Simulation summary

monoclinic MgPSeS$_2$ (C2/m, no. 12), V$_\text{P}$, growth conditions most conducive to defect formation / r2SCAN+rVV10 with HSE06 band edges / charge-state +1 formation energy (E$_F$ at the VB maximum) 0.74 eV / charge-state 0 formation energy (E$_F$ at the VB maximum) 2.69 eV / charge-state -1 formation energy (E$_F$ at the VB maximum) 4.44 eV
ottemannite Sn$_2$S$_3$, H$_\text{i}$, growth conditions most conducive to defect formation / r2SCAN+rVV10 with HSE06 band edges (remark: further charges may be stable) / charge-state +1 formation energy (E$_F$ at the VB maximum) 0.45 eV / charge-state -1 formation energy (E$_F$ at the VB maximum) 2.42 eV
orthorhombic CuMgVO$_4$ (Cmcm, no. 63), Mg$_\text{Cu}$, growth conditions most conducive to defect formation / r2SCAN with HSE06 band edges (remark: further charges may be stable) / charge-state +1 formation energy (E$_F$ at the VB maximum) -0.24 eV / charge-state 0 formation energy (E$_F$ at the VB maximum) 1.49 eV
2H delafossite CuInO$_2$, H$_\text{i}$, growth conditions most conducive to defect formation / r2SCAN with HSE06 band edges / charge-state 0 formation energy (E$_F$ at the VB maximum) 1.62 eV
orthorhombic Cu$_2$CdSiTe$_2$Se$_2$ (Fmm2, no. 42), Se$_\text{Te}$, growth conditions most conducive to defect formation / r2SCAN+rVV10 with HSE06 band edges / charge-state 0 formation energy (E$_F$ at the VB maximum) -0.05 eV
Ag2SnSe3 (Imm2), interstitial Se, in the growth that favours it most / r2SCAN+rVV10 with HSE06 band edges (remark: further charges may be stable) / charge-state 0 formation energy (E$_F$ at the VB maximum) 0.98 eV
xenotime-type ScPO$_4$, C$_\text{O}$, growth conditions most conducive to defect formation / r2SCAN with HSE06 band edges (remark: further charges may be stable) / charge-state -2 formation energy (E$_F$ at the VB maximum) 13.00 eV
monoclinic AgInTeSe (Cc, no. 9), Te$_\text{Se}$, growth conditions most conducive to defect formation / r2SCAN+rVV10 with HSE06 band edges / charge-state 0 formation energy (E$_F$ at the VB maximum) 0.03 eV
chalcopyrite BeGeN$_2$, V$_\text{Ge}$, in equilibrium with the competing phases the host would decompose into / r2SCAN with HSE06 band edges / charge-state 0 formation energy (E$_F$ at the VB maximum) 7.39 eV / charge-state -3 formation energy (E$_F$ at the VB maximum) 15.12 eV / charge-state -4 formation energy (E$_F$ at the VB maximum) 18.97 eV
scheelite-type BaMoO4 (I41/a), interstitial O, in the growth that favours it most / r2SCAN with HSE06 band edges / charge-state -2 formation energy (E$_F$ at the VB maximum) 8.82 eV
YBO2Se (Cmc21), Se on O's site, site 4a at 0 0.12 0.52, in the growth that favours it most / r2SCAN with HSE06 band edges / charge-state +2 formation energy (E$_F$ at the VB maximum) 0.78 eV / charge-state +1 formation energy (E$_F$ at the VB maximum) 0.84 eV / charge-state 0 formation energy (E$_F$ at the VB maximum) 1.55 eV / charge-state -1 formation energy (E$_F$ at the VB maximum) 4.60 eV / charge-state -2 formation energy (E$_F$ at the VB maximum) 8.61 eV
monoclinic La$_3$ONS$_2$ (C2/m, no. 12), H$_\text{i}$, growth conditions most conducive to defect formation / r2SCAN with HSE06 band edges / charge-state +1 formation energy (E$_F$ at the VB maximum) -1.44 eV / charge-state -1 formation energy (E$_F$ at the VB maximum) 3.13 eV
α-SnSe, Se$_\text{i}$, growth conditions most conducive to defect formation / r2SCAN+rVV10 with HSE06 band edges (remark: further charges may be stable) / charge-state +2 formation energy (E$_F$ at the VB maximum) 2.17 eV / charge-state 0 formation energy (E$_F$ at the VB maximum) 2.13 eV / charge-state -1 formation energy (E$_F$ at the VB maximum) 3.13 eV / charge-state -2 formation energy (E$_F$ at the VB maximum) 3.80 eV
monoclinic ZrO2 (P21/c), interstitial Fe, in the growth that favours it most / r2SCAN with HSE06 band edges (remark: further charges may be stable) / charge-state -2 formation energy (E$_F$ at the VB maximum) 13.39 eV
PbTi2O6 (C2/m), N on O's site, site 4i at 0.35 0 0.89, in equilibrium with the phases into which the crystal would decompose / r2SCAN with HSE06 band edges / charge-state +2 formation energy (E$_F$ at the VB maximum) 1.16 eV / charge-state -1 formation energy (E$_F$ at the VB maximum) 7.39 eV
Sn3O4 (P42/mbc), N on O's site, site 8h at 0.1 0.62 0, in the growth that favours it most / r2SCAN with HSE06 band edges (remark: further charges may be stable) / charge-state 0 formation energy (E$_F$ at the VB maximum) 1.88 eV / charge-state -1 formation energy (E$_F$ at the VB maximum) 2.58 eV
UO2Cl2 (Pnma), S on Cl's site, in equilibrium with the phases into which the crystal would decompose / r2SCAN with HSE06 band edges / charge-state +1 formation energy (E$_F$ at the VB maximum) 0.70 eV / charge-state 0 formation energy (E$_F$ at the VB maximum) 2.69 eV / charge-state -1 formation energy (E$_F$ at the VB maximum) 4.80 eV
corundum (Al$_2$O$_3$), P$_\text{O}$, growth conditions most conducive to defect formation / r2SCAN with HSE06 band edges (remark: further charges may be stable) / charge-state +2 formation energy (E$_F$ at the VB maximum) 0.31 eV / charge-state +1 formation energy (E$_F$ at the VB maximum) 3.08 eV / charge-state 0 formation energy (E$_F$ at the VB maximum) 6.64 eV / charge-state -1 formation energy (E$_F$ at the VB maximum) 11.25 eV
rhombohedral Ba$_2$MgC$_6$O$_6$N$_6$ (R-3, no. 148), N$_\text{O}$, in equilibrium with the competing phases the host would decompose into / r2SCAN with HSE06 band edges / charge-state 0 formation energy (E$_F$ at the VB maximum) 1.67 eV / charge-state -1 formation energy (E$_F$ at the VB maximum) 4.48 eV
AgZn2AlSe4 (I-42m), Yb on Ag's site, in the growth that favours it most / r2SCAN with HSE06 band edges / charge-state +2 formation energy (E$_F$ at the VB maximum) -0.21 eV / charge-state -1 formation energy (E$_F$ at the VB maximum) 5.35 eV
InF3 (R-3c), interstitial In, in the growth that favours it most / r2SCAN with HSE06 band edges (remark: further charges may be stable) / charge-state +3 formation energy (E$_F$ at the VB maximum) -12.79 eV / charge-state +2 formation energy (E$_F$ at the VB maximum) -8.64 eV / charge-state +1 formation energy (E$_F$ at the VB maximum) -4.20 eV
tetragonal AgCuZnSnTe$_4$ (I-4, no. 82), Sr$_\text{Ag}$, growth conditions most conducive to defect formation / r2SCAN+rVV10 with HSE06 band edges / charge-state +1 formation energy (E$_F$ at the VB maximum) 1.69 eV / charge-state 0 formation energy (E$_F$ at the VB maximum) 2.12 eV
orthorhombic ordered Cd$_{0.5}$Zn$_{0.5}$O (Pna2$_1$, no. 33), H$_\text{i}$, growth conditions most conducive to defect formation / r2SCAN with HSE06 band edges / charge-state +1 formation energy (E$_F$ at the VB maximum) -0.95 eV
rhombohedral ZnInGaO$_4$ (R3m, no. 160), Sn$_\text{Ga}$, growth conditions most conducive to defect formation / r2SCAN with HSE06 band edges (remark: further charges may be stable) / charge-state +1 formation energy (E$_F$ at the VB maximum) -2.11 eV